LaAg3Au (P2_1/m); r2SCAN; bulk modulus: 84 GPa
tetragonal Cu2CdGeSe4; r2SCAN; bulk modulus: 64 GPa
Cs2NaScH6 (Fm-3m); LDA; bulk modulus: 24 GPa
Sc2Ir (I4/mcm); PET-OMAD-S (machine-learned potential); bulk modulus: 104 GPa
CmCl3 (P6_3/m); r2SCAN; bulk modulus: 40 GPa
CaNi4Si4 (I4/m); r2SCAN; bulk modulus: 138 GPa
ScMo (Imma); r2SCAN; bulk modulus: 107 GPa
Ta4Nb2C3 (P31m); PBEsol; bulk modulus: 261 GPa